r²SCAN predicts that Y2PdAu3Ge4 (P-4m2) has an energy above hull of 80 meV/atom, a cohesive energy of 4.38 eV/atom, a states at Fermi level of 0.35 per eV per atom, an unenhanced Sommerfeld coefficient of 8.3 mJ/(mol K²), a density of 9.90 g/cm³ and a formation energy with spin-orbit coupling of -0.590 eV/atom.
r²SCAN gives crystalline FeSb2 a volume change on forming from the elements of -16.2 %, a heat of formation of 23.13 kJ/mol, an energy above competing phases of 23.1 kJ/mol, a Young's modulus of 145 GPa, a bulk modulus of 78 GPa and a shear modulus of 61 GPa.
r²SCAN predicts that ZrTi2Pd4P4 (Pm) has an energy above hull of 31 meV/atom, a cohesive energy of 5.05 eV/atom, a states at Fermi level of 0.16 per eV per atom, an unenhanced Sommerfeld coefficient of 4.1 mJ/(mol K²) and a density of 7.03 g/cm³.
PET-OMAD-S (machine-learned potential) gives Ca2AuBi (Fm-3m) a lowest optical phonon at the zone centre (negative if imaginary) of 41.50 cm⁻¹, a mean linear thermal expansion coefficient at 300 K of 25.18 10⁻⁶/K, a mean Grüneisen parameter at 300 K of 2.254, a heat capacity at constant pressure at 300 K of 102.16 J/(mol K) and an entropy at 298.15 K of 194.96 J/(mol K).
r²SCAN+rVV10 gives amorphous Si0.91Ca0.09O1.586N0.216 (remark: a learned potential made the glass; the cells have voids) a vibrational entropy at 300 K of 1.67 k_B per atom and a zero-point energy of 103 meV/atom.
r²SCAN gives FeGeAsO (Pmc21) an energy above hull of 398 meV/atom, a cohesive energy of 3.92 eV/atom, a states at Fermi level of 0.27 per eV per atom, an unenhanced Sommerfeld coefficient of 2.56 mJ/(mol K²) and a density of 5.39 g/cm³.
r²SCAN gives Co4RuAl5 (P4/mmm) an energy above hull of 14 meV/atom, a cohesive energy of 4.88 eV/atom, a states at Fermi level of 0.24 per eV per atom, an unenhanced Sommerfeld coefficient of 5.7 mJ/(mol K²) and a density of 6.63 g/cm³.
PBEsol gives Nb2TaMo (Pmmm) a lowest optical phonon at the zone centre (negative if imaginary) of 145.1 cm⁻¹, a mean linear thermal expansion coefficient at 300 K of 6.423 10⁻⁶/K, a mean Grüneisen parameter at 300 K of 1.710, a heat capacity at constant pressure at 300 K of 98.32 J/(mol K) and an entropy at 298.15 K of 133.88 J/(mol K).
r²SCAN predicts that Au2InSb (Pm) has an energy above hull of 43 meV/atom, a cohesive energy of 3.07 eV/atom, a states at Fermi level of 0.39 per eV per atom, an unenhanced Sommerfeld coefficient of 3.64 mJ/(mol K²), a density of 11.85 g/cm³ and a formation energy with spin-orbit coupling of -0.124 eV/atom.
PBEsol+DMFT gives ScZrNi2 (Fm-3m) an electronic heat capacity coefficient γ of 9.428 mJ/(mol K²).
r²SCAN+rVV10 predicts that BaAuS6 (P-1) has a vibrational entropy (50 K) of 41.6 J/(mol K), a vibrational entropy (100 K) of 104.8 J/(mol K), a vibrational entropy (200 K) of 204.0 J/(mol K), a vibrational entropy (298 K) of 272.8 J/(mol K), a vibrational entropy (600 K) of 404.8 J/(mol K) and a vibrational entropy (1000 K) of 504.8 J/(mol K).
PBEsol+DMFT gives Cr3Ga (Fm-3m) an electronic heat capacity coefficient γ of 15.920 mJ/(mol K²).
r²SCAN+rVV10 gives PtRhSe4 (C2/m) an energy above hull of 19 meV/atom, a cohesive energy of 4.26 eV/atom, a states at Fermi level of 0.24 per eV per atom, an unenhanced Sommerfeld coefficient of 3.42 mJ/(mol K²), a density of 8.53 g/cm³ and a formation energy with spin-orbit coupling of -0.462 eV/atom.
r²SCAN predicts that Y5Co4Si10 (P4/mbm) has an energy above hull of 60 meV/atom, a cohesive energy of 5.21 eV/atom, a states at Fermi level of 0.43 per eV per atom, an unenhanced Sommerfeld coefficient of 19.2 mJ/(mol K²) and a density of 5.13 g/cm³.
r²SCAN predicts that Nb2WMo8 (C2/m) has an energy above hull of 16 meV/atom, a cohesive energy of 6.05 eV/atom, a states at Fermi level of 0.48 per eV per atom, an unenhanced Sommerfeld coefficient of 12.4 mJ/(mol K²), a density of 10.71 g/cm³ and a formation energy with spin-orbit coupling of -0.055 eV/atom.
r²SCAN gives Sr2AuZn4Ga3 (P-4m2) an energy above hull of 39 meV/atom, a cohesive energy of 2.56 eV/atom, a states at Fermi level of 0.48 per eV per atom, an unenhanced Sommerfeld coefficient of 11.2 mJ/(mol K²), a density of 6.85 g/cm³ and a formation energy with spin-orbit coupling of -0.425 eV/atom.